Calculated properties

Task: estimate the PBEsol+DMFT result for 1T-niobium diselenide (NbSe2) (P$\bar{3}$m1) (-2.4% uniaxial strain along [1-100]).
Answer: coefficient of the T-linear term in the electronic heat capacity 4.386 mJ/(mol K²)
When unstrained NbSe2 (2H, P63/mmc) is measured, the Sommerfeld coefficient is 18.51 mJ/(mol K²).

Task: estimate the PBEsol+DMFT result for MnNi$_3$S$_4$ (P$\bar{4}$3m) (-0.75% biaxial strain in the (110) plane).
Answer: coefficient of the T-linear term in the electronic heat capacity 9.728 mJ/(mol K²)

Q: What does PBEsol+DMFT give for MoSn$_3$S$_5$Se$_3$ (Cm)?
A: The coefficient of the T-linear term in the electronic heat capacity is 28.34 mJ/(mol K²).

Task: estimate the PBEsol+DMFT result for Ti$_2$Pt$_3$ (C2/m).
Answer: coefficient of the T-linear term in the electronic heat capacity 12.870 mJ/(mol K²)

Q: What does PBEsol+DMFT give for the (010) face of TiTaW$_2$ (Imm2) (4.5 Å film)?
A: The coefficient of the T-linear term in the electronic heat capacity is 13.892 mJ/(mol K²).

Task: estimate the PBEsol+DMFT result for IrCo$_4$ (R$\bar{3}$m).
Answer: coefficient of the T-linear term in the electronic heat capacity 68.70 mJ/(mol K²)

Task: estimate the PBEsol+DMFT result for the (001) face of Pt$_6$Ni$_2$Al (C2/m) (7.7 Å film).
Answer: coefficient of the T-linear term in the electronic heat capacity 35.910 mJ/(mol K²)

Task: estimate the PBEsol+DMFT result for MoRh$_3$Zn$_2$ (P4/mmm).
Answer: coefficient of the T-linear term in the electronic heat capacity 10.110 mJ/(mol K²)